Br2 H1 Tb1 (P63/mmc) by full matrix elements in PBEsol, on HSE06's bands → electron mobility from full matrix elements 9 cm²/(V s)